At the r2SCAN, harmonic, at constant volume level, L12 Ni3Ge shows a lattice specific heat at 298 K in the harmonic approximation (r2SCAN) of 92.4 J/(mol K). According to r2SCAN+rVV10, harmonic, at constant volume, orthorhombic Cs2Ag2ZrTe4 (C222, orthorhombic) has a lattice specific heat at 298 K in the harmonic approximation (r2SCAN) of 219.6 J/(mol K). According to r2SCAN, harmonic, at constant volume, tetragonal Be16SnGe15As32 (P-4, tetragonal) has a lattice specific heat at 298 K in the harmonic approximation (r2SCAN) of 1363 J/(mol K). At the r2SCAN, harmonic, at constant volume level, ZrNbAg (P4/nmm) shows a lattice specific heat at 298 K in the harmonic approximation (r2SCAN) of 72.0 J/(mol K). At the r2SCAN, harmonic, at constant volume level, thiospinel CuTi2S4 (Fd-3m, cubic) (element: Cu) shows a lattice specific heat at 298 K in the harmonic approximation (r2SCAN) of 156.1 J/(mol K). At the r2SCAN, harmonic, at constant volume level, orthorhombic Mg2SeS (Pna2_1, orthorhombic) shows a lattice specific heat at 298 K in the harmonic approximation (r2SCAN) of 89.6 J/(mol K). At the r2SCAN, harmonic, at constant volume level, cubic TlBi12O20 (I23, cubic) shows a lattice specific heat at 298 K in the harmonic approximation (r2SCAN) of 713 J/(mol K). According to r2SCAN, harmonic, at constant volume, V3Fe2SiN (Fd-3m) has a lattice specific heat at 298 K in the harmonic approximation (r2SCAN) of 144.9 J/(mol K). At the r2SCAN, harmonic, at constant volume level, monoclinic BaGa4O7 (C2/c, monoclinic) shows a lattice specific heat at 298 K in the harmonic approximation (r2SCAN) of 227 J/(mol K). At the r2SCAN+rVV10, harmonic, at constant volume level, orthorhombic LiB2C5N (Pnma, orthorhombic) shows a lattice specific heat at 298 K in the harmonic approximation (r2SCAN) of 93.6 J/(mol K). At the r2SCAN, harmonic, at constant volume level, Sc3GeS2 (Immm) shows a lattice specific heat at 298 K in the harmonic approximation (r2SCAN) of 136.2 J/(mol K). At the r2SCAN+rVV10, harmonic, at constant volume level, Rb2PtTe2 (Immm) shows a lattice specific heat at 298 K in the harmonic approximation (r2SCAN) of 122.0 J/(mol K). At the r2SCAN, harmonic, at constant volume level, Y3InO6 (R-3) shows a lattice specific heat at 298 K in the harmonic approximation (r2SCAN) of 201 J/(mol K). At the r2SCAN, harmonic, at constant volume level, trigonal ScW2Re2C4 (P-3m1, trigonal) shows a lattice specific heat at 298 K in the harmonic approximation (r2SCAN) of 162.0 J/(mol K). At the r2SCAN, harmonic, at constant volume level, hexagonal Y2CTe (P6_3/mmc, hexagonal) shows a lattice specific heat at 298 K in the harmonic approximation (r2SCAN) of 91.6 J/(mol K). At the r2SCAN, harmonic, at constant volume level, double perovskite Ba2InTaO6 shows a lattice specific heat at 298 K in the harmonic approximation (r2SCAN) of 206 J/(mol K).